Within RPBE, B2 CoTi is found to have a total magnetic moment per formula unit of 0.88 μB.